Simulation summary

r2SCAN+rVV10 run on a-InZnSnOx (In:Zn:Sn = 36:36:28) (remark: a learned potential made the glass) finished: Cahill-Pohl minimum thermal conductivity at 300 K = 0.91 W/(m K), Cahill-Pohl minimum thermal conductivity at high temperature = 1.0 W/(m K), longitudinal speed of sound = 4.96 km/s, transverse speed of sound = 2.52 km/s
r2SCAN+rVV10 run on a-Te0.8Se0.15As0.05 (remark: a learned potential made the glass; its conductivities tend to be high) finished: Cahill-Pohl minimum thermal conductivity at 300 K = 0.23 W/(m K), Cahill-Pohl minimum thermal conductivity at high temperature = 0.23 W/(m K), longitudinal speed of sound = 2.15 km/s, transverse speed of sound = 1.13 km/s
r2SCAN+rVV10 run on amorphous Si66Al22Ca12 oxide (remark: a learned potential made the glass; the cells have voids) finished: Cahill-Pohl minimum thermal conductivity at 300 K = 1.1 W/(m K), Cahill-Pohl minimum thermal conductivity at high temperature = 1.2 W/(m K), longitudinal speed of sound = 5.86 km/s, transverse speed of sound = 3.41 km/s
r2SCAN+rVV10 run on amorphous Sb41Te59 (remark: a learned potential made the glass; its conductivities tend to be high) finished: Cahill-Pohl minimum thermal conductivity at 300 K = 0.23 W/(m K), Cahill-Pohl minimum thermal conductivity at high temperature = 0.23 W/(m K), longitudinal speed of sound = 2.16 km/s, transverse speed of sound = 1.15 km/s
r2SCAN+rVV10 run on amorphous boron-nitrogen-hydrogen (46 at.% B, 27 at.% N and 27 at.% H, 2.744 g/cm3) (remark: a learned potential made the glass; the glass is under strong stress) finished: Cahill-Pohl minimum thermal conductivity at 300 K = 2.0 W/(m K), Cahill-Pohl minimum thermal conductivity at high temperature = 5.4 W/(m K), longitudinal speed of sound = 14.0 km/s, transverse speed of sound = 8.16 km/s
r2SCAN+rVV10 run on amorphous Si29Se71 (remark: a learned potential made the glass; its conductivities tend to be high) finished: Cahill-Pohl minimum thermal conductivity at 300 K = 0.25 W/(m K), Cahill-Pohl minimum thermal conductivity at high temperature = 0.26 W/(m K), longitudinal speed of sound = 2.20 km/s, transverse speed of sound = 1.20 km/s
r2SCAN+rVV10 run on a-Te0.68Si0.25Sb0.07 (remark: a learned potential made the glass; its conductivities tend to be high) finished: Cahill-Pohl minimum thermal conductivity at 300 K = 0.23 W/(m K), Cahill-Pohl minimum thermal conductivity at high temperature = 0.23 W/(m K), longitudinal speed of sound = 2.16 km/s, transverse speed of sound = 1.18 km/s
r2SCAN+rVV10 run on amorphous Al32La31Si25Zr12 oxide (remark: a learned potential made the glass) finished: Cahill-Pohl minimum thermal conductivity at 300 K = 0.95 W/(m K), Cahill-Pohl minimum thermal conductivity at high temperature = 1.1 W/(m K), longitudinal speed of sound = 5.31 km/s, transverse speed of sound = 2.81 km/s
r2SCAN+rVV10 run on a-Hf0.58Ti0.21Si0.11Y0.1O1.95 (remark: a learned potential made the glass) finished: Cahill-Pohl minimum thermal conductivity at 300 K = 0.95 W/(m K), Cahill-Pohl minimum thermal conductivity at high temperature = 1.1 W/(m K), longitudinal speed of sound = 5.03 km/s, transverse speed of sound = 2.58 km/s
r2SCAN+rVV10 run on amorphous Si53C30H10N7 at 2.502 g/cm³ (remark: a learned potential made the glass) finished: Cahill-Pohl minimum thermal conductivity at 300 K = 1.4 W/(m K), Cahill-Pohl minimum thermal conductivity at high temperature = 2.0 W/(m K), longitudinal speed of sound = 8.98 km/s, transverse speed of sound = 5.55 km/s
r2SCAN+rVV10 run on amorphous Nb51Ta17Ti12Te20 oxide (remark: a learned potential made the glass) finished: Cahill-Pohl minimum thermal conductivity at 300 K = 0.80 W/(m K), Cahill-Pohl minimum thermal conductivity at high temperature = 0.86 W/(m K), longitudinal speed of sound = 4.31 km/s, transverse speed of sound = 2.40 km/s
r2SCAN+rVV10 run on amorphous Si55Ge19Nb15Ga11 oxide (remark: a learned potential made the glass) finished: Cahill-Pohl minimum thermal conductivity at 300 K = 0.84 W/(m K), Cahill-Pohl minimum thermal conductivity at high temperature = 0.92 W/(m K), longitudinal speed of sound = 4.66 km/s, transverse speed of sound = 2.74 km/s
r2SCAN+rVV10 run on amorphous hafnium silicon oxynitride (Si/(Hf+Si) = 0.15, N/(N+O) = 0.5) (remark: a learned potential made the glass) finished: Cahill-Pohl minimum thermal conductivity at 300 K = 0.94 W/(m K), Cahill-Pohl minimum thermal conductivity at high temperature = 1.0 W/(m K), longitudinal speed of sound = 4.99 km/s, transverse speed of sound = 2.58 km/s
r2SCAN+rVV10 run on amorphous silicon-carbon-hydrogen (13 at.% Si, 76 at.% C and 11 at.% H, 2.265 g/cm3) (remark: a learned potential made the glass) finished: Cahill-Pohl minimum thermal conductivity at 300 K = 1.7 W/(m K), Cahill-Pohl minimum thermal conductivity at high temperature = 2.8 W/(m K), longitudinal speed of sound = 10.4 km/s, transverse speed of sound = 6.20 km/s
r2SCAN+rVV10 run on a-Sn0.47Ga0.45Zn0.08O1.7 (remark: a learned potential made the glass) finished: Cahill-Pohl minimum thermal conductivity at 300 K = 1.0 W/(m K), Cahill-Pohl minimum thermal conductivity at high temperature = 1.2 W/(m K), longitudinal speed of sound = 5.47 km/s, transverse speed of sound = 2.86 km/s
r2SCAN+rVV10 run on a-SnZnOx (Sn:Zn = 62:38) (remark: a learned potential made the glass) finished: Cahill-Pohl minimum thermal conductivity at 300 K = 0.94 W/(m K), Cahill-Pohl minimum thermal conductivity at high temperature = 1.1 W/(m K), longitudinal speed of sound = 5.09 km/s, transverse speed of sound = 2.55 km/s
r2SCAN+rVV10 run on a-Si0.54Na0.3Al0.16O1.47 (remark: a learned potential made the glass) finished: Cahill-Pohl minimum thermal conductivity at 300 K = 0.99 W/(m K), Cahill-Pohl minimum thermal conductivity at high temperature = 1.1 W/(m K), longitudinal speed of sound = 5.33 km/s, transverse speed of sound = 3.17 km/s
r2SCAN+rVV10 run on amorphous Si48Te52 (remark: a learned potential made the glass; its conductivities tend to be high) finished: Cahill-Pohl minimum thermal conductivity at 300 K = 0.32 W/(m K), Cahill-Pohl minimum thermal conductivity at high temperature = 0.33 W/(m K), longitudinal speed of sound = 2.80 km/s, transverse speed of sound = 1.57 km/s
r2SCAN+rVV10 run on a-Si0.44S0.34Ge0.22 (remark: a learned potential made the glass; its conductivities tend to be high) finished: Cahill-Pohl minimum thermal conductivity at 300 K = 0.71 W/(m K), Cahill-Pohl minimum thermal conductivity at high temperature = 0.77 W/(m K), longitudinal speed of sound = 5.06 km/s, transverse speed of sound = 2.98 km/s
r2SCAN+rVV10 run on amorphous (Sc2O3)0.279(Al2O3)0.271(HfO2)0.45 (remark: a learned potential made the glass) finished: Cahill-Pohl minimum thermal conductivity at 300 K = 1.1 W/(m K), Cahill-Pohl minimum thermal conductivity at high temperature = 1.3 W/(m K), longitudinal speed of sound = 6.02 km/s, transverse speed of sound = 3.13 km/s
r2SCAN+rVV10 run on amorphous lanthanum hafnium oxynitride (Hf/(La+Hf) = 0.46, N/(N+O) = 0.33) (remark: a learned potential made the glass) finished: Cahill-Pohl minimum thermal conductivity at 300 K = 0.72 W/(m K), Cahill-Pohl minimum thermal conductivity at high temperature = 0.77 W/(m K), longitudinal speed of sound = 4.35 km/s, transverse speed of sound = 2.22 km/s
r2SCAN+rVV10 run on amorphous As19Se37S31Te13 (remark: a learned potential made the glass; its conductivities tend to be high) finished: Cahill-Pohl minimum thermal conductivity at 300 K = 0.27 W/(m K), Cahill-Pohl minimum thermal conductivity at high temperature = 0.27 W/(m K), longitudinal speed of sound = 2.24 km/s, transverse speed of sound = 1.19 km/s
r2SCAN+rVV10 run on a-S0.73As0.27 (remark: a learned potential made the glass; its conductivities tend to be high) finished: Cahill-Pohl minimum thermal conductivity at 300 K = 0.33 W/(m K), Cahill-Pohl minimum thermal conductivity at high temperature = 0.34 W/(m K), longitudinal speed of sound = 2.58 km/s, transverse speed of sound = 1.38 km/s
r2SCAN+rVV10 run on a-Se-S-As (30 at.% S and 10 at.% As, balance Se) (remark: a learned potential made the glass; its conductivities tend to be high) finished: Cahill-Pohl minimum thermal conductivity at 300 K = 0.25 W/(m K), Cahill-Pohl minimum thermal conductivity at high temperature = 0.25 W/(m K), longitudinal speed of sound = 2.12 km/s, transverse speed of sound = 1.13 km/s
r2SCAN+rVV10 run on a-Hf0.59Si0.3Zr0.11Ox (remark: a learned potential made the glass) finished: Cahill-Pohl minimum thermal conductivity at 300 K = 0.92 W/(m K), Cahill-Pohl minimum thermal conductivity at high temperature = 1.0 W/(m K), longitudinal speed of sound = 4.76 km/s, transverse speed of sound = 2.60 km/s
r2SCAN+rVV10 run on amorphous C74H26 at 2.023 g/cm³ (remark: a learned potential made the glass) finished: Cahill-Pohl minimum thermal conductivity at 300 K = 1.8 W/(m K), Cahill-Pohl minimum thermal conductivity at high temperature = 3.2 W/(m K), longitudinal speed of sound = 10.3 km/s, transverse speed of sound = 5.75 km/s
r2SCAN+rVV10 run on a-Ge0.47Te0.31Ag0.17Se0.05 (remark: a learned potential made the glass; its conductivities tend to be high) finished: Cahill-Pohl minimum thermal conductivity at 300 K = 0.39 W/(m K), Cahill-Pohl minimum thermal conductivity at high temperature = 0.40 W/(m K), longitudinal speed of sound = 3.08 km/s, transverse speed of sound = 1.62 km/s
r2SCAN+rVV10 run on a-S-Li-P (37.5 at.% Li and 12.5 at.% P, balance S) (remark: a learned potential made the glass; its conductivities tend to be high) finished: Cahill-Pohl minimum thermal conductivity at 300 K = 0.68 W/(m K), Cahill-Pohl minimum thermal conductivity at high temperature = 0.73 W/(m K), longitudinal speed of sound = 4.56 km/s, transverse speed of sound = 2.46 km/s
r2SCAN+rVV10 run on a-La0.82Hf0.18O1.59 (remark: a learned potential made the glass) finished: Cahill-Pohl minimum thermal conductivity at 300 K = 0.70 W/(m K), Cahill-Pohl minimum thermal conductivity at high temperature = 0.76 W/(m K), longitudinal speed of sound = 4.37 km/s, transverse speed of sound = 2.19 km/s
r2SCAN+rVV10 run on a-La0.49Ti0.23Zr0.16Hf0.12O1.75 (remark: a learned potential made the glass) finished: Cahill-Pohl minimum thermal conductivity at 300 K = 0.86 W/(m K), Cahill-Pohl minimum thermal conductivity at high temperature = 0.96 W/(m K), longitudinal speed of sound = 5.06 km/s, transverse speed of sound = 2.54 km/s
r2SCAN+rVV10 run on a-Zn0.31Mg0.3In0.29Ga0.1O1.2 (remark: a learned potential made the glass) finished: Cahill-Pohl minimum thermal conductivity at 300 K = 1.0 W/(m K), Cahill-Pohl minimum thermal conductivity at high temperature = 1.1 W/(m K), longitudinal speed of sound = 5.43 km/s, transverse speed of sound = 2.75 km/s
r2SCAN+rVV10 run on amorphous In70Ge24Zr6 oxide (remark: a learned potential made the glass) finished: Cahill-Pohl minimum thermal conductivity at 300 K = 0.88 W/(m K), Cahill-Pohl minimum thermal conductivity at high temperature = 0.98 W/(m K), longitudinal speed of sound = 4.86 km/s, transverse speed of sound = 2.45 km/s